Computed values

MgYScCo2 in I-4m2, no. 119 by r²SCAN => formation enthalpy 0.05 eV/atom
ZnSc8Hf4Zr2N15 in I4/m, (001) surface by r²SCAN => work function 2.00 eV
AgAl7W12O48 in P1, no. 1 by r²SCAN (remark: the magnetic order is undecided) => maximum atomic magnetic moment μ_max 0.84 μ_B, spontaneous magnetization 0.02 T, ferromagnetic stabilization energy relative to the lowest competing magnetic order 0.0 meV per magnetic atom
9R-BaSiO3, Ba monovacancy (V_Ba), site 6c at 0 0 0.21, in the growth that favours it most by r2SCAN with HSE06 band edges => formation energy at the VBM for charge state +1 3.18 eV, formation energy at the VBM for charge state -1 4.10 eV, formation energy at the VBM for charge state -2 5.36 eV
CsRbPdH4 in Pmmm, no. 47 by GGA-PBEsol => K_0 14 GPa
La2Mg4FeCu in Amm2, no. 38 by r²SCAN => formation enthalpy -0.03 eV/atom
PbH2F6 in C2/c, no. 15 by r2SCAN+rVV10 => E_hull 42 meV/atom, cohesive energy E_c 3.33 eV/atom, density 5.48 g/cm³, ΔH_f (incl. SOC) -1.841 eV/atom
Ba2SnS4 in Ama2 by r2SCAN+rVV10 and r2SCAN (remark: signs depend on the cell's orientation) => piezoelectric polarisation per unit strain, e15 -0.39 C/m², piezoelectric polarisation per unit strain, e24 0.10 C/m², piezoelectric polarisation per unit strain, e31 -0.30 C/m², piezoelectric polarisation per unit strain, e32 -0.04 C/m², piezoelectric polarisation per unit strain, e33 0.25 C/m²